Al4Se3S (P3m1)
functional: r²SCAN+D4
unit cell volume: 193.9 Å³
number of formula units Z: 1
volume per atom: 24.24 Å³

CdZnS2 (P3m1)
functional: GGA-PBEsol
cell volume V: 174.6 Å³
number of formula units Z: 2

MgCdZn2O4 (Pm)
functional: MACE-MPA-0 (machine-learned potential)
volume of the unit cell: 107.1 Å³
number of formula units Z: 1
volume per atom: 13.38 Å³

Nd(OH)Se (P2_1/m)
functional: r²SCAN
unit cell volume: 149.0 Å³
number of atoms in the cell: 8
volume per atom: 18.63 Å³

K2CuP4O12 (Cc)
functional: r²SCAN
volume of the conventional unit cell: 1040 Å³
number of atoms in the cell: 76

Cr2SiO4 (chromium(II) orthosilicate) (Fddd)
functional: r²SCAN
unit cell volume (56 atoms): 609.8 Å³

Ba2Ca2Zn (I4/mmm)
functional: r²SCAN+rVV10
conventional cell volume: 428.7 Å³
number of formula units Z: 2

ordered SnS0.5Te0.5 (Cm)
functional: GGA-PBEsol
unit cell volume (8 atoms): 216.8 Å³

AlGa3S2Te4 (P1)
functional: GGA-PBEsol
volume of the conventional unit cell: 280.7 Å³
number of formula units Z: 1

SrNi4As2 (R-3m)
functional: GGA-PBEsol
unit-cell volume (hexagonal axes, Z = 3): 319.0 Å³

Cd2SiO4 (cadmium orthosilicate) (Imma)
functional: GGA-PBEsol
unit cell volume: 332.7 Å³
number of atoms in the cell: 28

Hf3VCN2 (I4mm)
functional: HSE
unit-cell volume (14 atoms): 177.5 Å³

Cr3Si (trichromium silicide) (Pm-3n)
functional: RPBE
volume of the conventional unit cell: 93.68 Å³
number of formula units Z: 2

Ba2PbS3 (P-3m1)
functional: PET-MAD-S 1.6 (machine-learned potential)
unit cell volume (Z = 1): 185.3 Å³

GdLuScH3O3 (Imm2)
functional: r²SCAN
unit cell volume (18 atoms): 203.4 Å³

Mg6S5Se (P3m1)
functional: DFT-LDA
unit-cell volume: 275.8 Å³
number of atoms in the cell: 12

PtPd2Ni6 (C2/m)
functional: r²SCAN
cell volume (18 atoms): 219.6 Å³

Zr6FeIn2 (P-62m)
functional: GGA-PBE
cell volume (Z = 1): 194.7 Å³
volume per atom: 21.63 Å³

RbFeS2 (C2/c)
functional: GGA-PBEsol
cell volume: 384.8 Å³
number of atoms in the cell: 16

Cd2SSe (P4/mmm)
functional: PET-OMat-S (machine-learned potential)
volume of the conventional unit cell: 89.26 Å³
number of formula units Z: 1
volume per atom: 22.31 Å³

ordered PbTe0.6S0.2Se0.2 (Cm)
functional: GGA-PBEsol
unit-cell volume (20 atoms): 614.0 Å³

V2Si (I4/mmm)
functional: GGA-PBE
cell volume V (Z = 2): 78.48 Å³

MgCo2Al6O12 (I41/amd)
functional: r²SCAN+U+rVV10
volume of the conventional unit cell (Z = 4): 793.0 Å³
volume per atom: 9.440 Å³

In5P3As2 (R3m)
functional: GFN1-xTB (tight binding)
cell volume (hexagonal axes): 813.4 Å³
number of formula units Z: 3